DFT results

HSE06 hybrid DFT gives copper(II) sulfide (space group F-43m) a volume of the unit cell of 139.7 Å³ and a number of atoms in the cell of 8. r²SCANh predicts that EuIn15Te7Se16I (space group P1) has a cell volume V of 1442 Å³, a number of formula units Z of 1 and a volume per atom of 36.06 Å³. GGA-PBEsol gives CsCl-type CaHg (space group Pm-3m) a unit cell volume of 51.58 Å³ and a number of formula units Z of 1. r2SCAN meta-GGA gives Cu5Zn4Si (space group I4/mmm) a unit cell volume (40 atoms) of 506.0 Å³ and a volume per atom of 12.65 Å³. r2SCAN meta-GGA predicts that ilmenite NaSbO3 (space group R-3) has a volume of the unit cell (hexagonal axes) of 389.1 Å³ and a number of atoms in the cell of 30. PET-OMAD-S (machine-learned potential) gives ordered Mg0.25Zn0.75O (space group I-42m) a conventional cell volume of 189.2 Å³ and a number of atoms in the cell of 16. GGA-PBEsol gives B2 rhodium aluminide a unit cell volume (Z = 1) of 26.53 Å³. DFT-LDA predicts that LiC2N3 (space group Cmcm) has a volume of the conventional unit cell (Z = 4) of 246.8 Å³.